{"formula": "NbVO4", "sg": "C2/m", "xc": "r2SCAN+U shifted to the HSE06 gap", "refractive index at 589 nm in a direction 19° from the a axis": 2.18, "n (λ = 589 nm, E at 19° to b)": 2.19, "RI at 589 nm (close to the ab-plane normal)": 2.31}